{"formula": "lanthanum scandium aluminum oxide (LaSc2AlO6)", "sg": "R32", "xc": "MACE-MPA-0 (machine-learned potential)", "cell volume V (hexagonal axes, Z = 3) [Å³]": 381.7}
{"formula": "titanium nickel silicide (Ti4Ni15Si)", "sg": "P4/m", "xc": "DFT (r2SCAN)", "cell volume V [Å³]": 223.6, "number of atoms in the cell": 20}
{"formula": "V3NiN", "sg": "Pm-3m", "xc": "DFT (LDA)", "cell volume V [Å³]": 55.20, "number of atoms in the cell": 5}
{"formula": "Mo5B2Si (T2)", "xc": "DFT-PBEsol", "cell volume V (Z = 4) [Å³]": 395.8}
{"formula": "intermetallic Fe5Ir7", "sg": "Cmmm", "xc": "DFT (r2SCAN)", "cell volume V [Å³]": 321.6, "number of atoms in the cell": 24, "volume per atom [Å³]": 13.40}
{"formula": "intermetallic La8Co4In", "sg": "C2/m", "xc": "DFT (r2SCAN)", "cell volume V [Å³]": 722.8, "number of formula units Z": 2, "volume per atom [Å³]": 27.80}
{"formula": "cobalt nickel germanide (CoNiGe2)", "sg": "Pmn21", "xc": "PET-OMat-S (machine-learned potential)", "cell volume V [Å³]": 107.6, "number of formula units Z": 2}
{"formula": "chalcopyrite magnesium silicon diphosphide", "sg": "I-42d", "xc": "DFT-PBE", "cell volume V [Å³]": 339.1, "number of formula units Z": 4}
{"formula": "aluminum chromium telluride (Al2Cr2Te5)", "sg": "P63/mmc", "xc": "r²SCAN+rVV10", "cell volume V [Å³]": 513.2, "number of formula units Z": 2, "volume per atom [Å³]": 28.51}
{"formula": "wurtzite mercury(II) telluride", "xc": "PET-OMAD-S+D3(BJ) (machine-learned potential)", "cell volume V (4 atoms) [Å³]": 133.3}
{"formula": "AlGaBSb3", "sg": "Cm", "xc": "DFT (LDA)", "cell volume V [Å³]": 561.5, "number of atoms in the cell": 24}
{"formula": "yttrium rhodium oxide (YRhO3)", "sg": "Pnma", "xc": "r²SCAN+rVV10", "cell volume V [Å³]": 226.2, "number of atoms in the cell": 20}
{"formula": "lanthanum cobalt sulfide (La2Co2S5)", "sg": "Pbam", "xc": "r²SCAN+rVV10", "cell volume V (Z = 2) [Å³]": 376.6, "volume per atom [Å³]": 20.92}
{"formula": "chromium diboride", "sg": "I41/amd", "xc": "DFT (r2SCAN)", "cell volume V (Z = 4) [Å³]": 93.24}
{"formula": "strontium bismuth iodide (Sr4BiI5)", "sg": "C2/m", "xc": "r²SCAN+rVV10", "cell volume V (Z = 2) [Å³]": 879.0}
{"formula": "Ba2TlIO6", "sg": "R-3", "xc": "DFT (r2SCAN)", "cell volume V (hexagonal axes, Z = 3) [Å³]": 514.4}